DFT results

We ran DFT-PBEsol on Hf2Sn in I4/mmm and found that its bulk modulus B is 121 GPa.
When BaCu2Ga in R-3m is calculated with DFT-r2SCAN, the volume per atom is 22.5 Å³ per atom.
When ZnGe(PO4)2 in P3221 (element: P) is calculated with BSE on r2SCAN, the energy of the first P K-edge peak below the conduction band minimum (BSE) is -0.7 eV and the P K-edge linear dichroism is 0.18 Mb.
We ran DFT-r2SCAN on WMoB in Fmmm and found that its real part of the dielectric constant at a wavelength of 633 nm is 6.0 and its imaginary dielectric function ε_2(633 nm) is 23.
We ran r2SCAN+U+rVV10 on the rubidium iron palladium chloride RbFe2PdCl8 in C2/m and found that its electron effective mass along the b axis is 2.9 m0 and its effective electron mass in the a direction is 13 m0.
When CaSi2B2O8 in P-1 is calculated with r2SCAN shifted to the HSE06 gap, the long-wavelength refractive index is 1.74, the electronic dielectric constant is 3.04, the index of refraction n for 589 nm light is 1.75, the optical birefringence (λ → ∞) is 0.010, the birefringence at a wavelength of 589 nm is 0.010 and the Abbe value is 96. When CaSi2B2O8 (danburite) is measured, the refractive index is 1.63 (at 589 nm, mean index). When CaSi2B2O8 (danburite, Pnma) is measured, the size of the birefringence is 0.006 (single crystal, at 589 nm).
When the Sn2OF5(001) surface in C2/m is calculated with DFT-r2SCAN, the surface IP is 7.05 eV.
We ran DFT-PBEsol on K2PtSe2 in Immm (+1.5% shear strain between [100] and [010]) and found that its energy relative to the unstrained structure is 0.342 meV/atom and its σ_shear is 0.276 GPa.
When 1T-PtS2 is calculated with r2SCAN+rVV10, the 11 component of the elastic stiffness tensor in Voigt notation is 212 GPa, the 12 component of the elastic stiffness tensor in Voigt notation is 64.2 GPa, the 13 component of the elastic stiffness tensor in Voigt notation is 27.5 GPa, the 33 component of the elastic stiffness tensor in Voigt notation is 24.3 GPa, the 44 component of the elastic stiffness tensor in Voigt notation is 25.4 GPa and the 14 component of the elastic stiffness tensor in Voigt notation is -15.5 GPa.
We ran DFT-r2SCAN on the lanthanum platinum germanide LaPt3Ge in Cmcm and found that its magnitude of the Ge quadrupole coupling constant is 30.7 MHz and its max. NQR freq. (Ge) is 4.97 MHz.
When Sr4PtCu3 intermetallic in Pmm2 is calculated with DFT-r2SCAN, the calculated E_g (with SOC) is 0.00 eV.
We ran DFT-r2SCAN on the Ga–Sr antisite pair in strontium gallium oxide SrGa2O4 in P21/c (charge: 0) (remark: ends as another defect, in which an exchanged atom lies far from the site that it was given) and found that its antisite pair formation energy (nearby sites) is 3.82 eV.